Computed values

| crystal | symmetry | case | functional | result | experimental value |
|---|---|---|---|---|---|
| andalusite (Al2SiO5) | - | at p = 4 GPa | r²SCAN | theoretical smallest direct gap 5.750 eV | Al2SiO5 (andalusite, Pnnm) at ambient pressure: band gap = 9.2 eV (300 K, normal-incidence specular reflectance) |
| monoclinic ScSbO4 (001) surface | P21/c | 7.9 Å slab | GGA-PBEsol | theoretical smallest direct gap 2.019 eV | - |
| orthorhombic SnLi8GeO8 | Amm2 | +4.5% shear deformation between [010] and [001] | GW (G₀W₀@r²SCAN) | theoretical smallest direct gap 5.982 eV; median energy of the optical transitions 12.70 eV | - |
| monoclinic cobalt(III) bromide | C2/m | - | GW (G₀W₀@HSE06) | theoretical smallest direct gap 3.690 eV | - |
| monoclinic SrGe2Br6 | C2/m | - | evGW0@r²SCAN | theoretical smallest direct gap 4.202 eV | - |
| tetragonal ZnMg2N2 | I4/mmm | at p = 4 GPa | AK13 | theoretical smallest direct gap 0.948 eV | - |
| Rb2Ge2PAs | P3m1 | - | HSE12s | theoretical smallest direct gap 0.961 eV | - |
| orthorhombic potassium telluride | Cmcm | - | HSE | theoretical smallest direct gap 1.933 eV | - |